DFT results

P substituting for O (next to 2 Ca and 3 In) in calcium indium oxide (space group #63) (1 out of 16) was studied in r²SCAN+D3(BJ)-ATM (remark: doubtful: it includes the strain energy of another functional's geometry), where its substitution energy equals 6.56 eV.
Within r2SCAN, C substituting for O (next to 2 Sb) in Ba3AlSb2O9 (space group #164) (1 out of 18) is found to have a substitution energy of 6.82 eV.
Within PET-OMAD-S (machine-learned potential), Cd substituting for Ga (site 5 of 6) in Ga6AlSb7 (space group #1) (1 out of 12) is found to have a substitution energy of 0.60 eV.
Mg substituting for Co in Heusler NbCo2Al (space group #225) (1 out of 16) was studied in PBEsol, where its substitution energy equals 1.94 eV.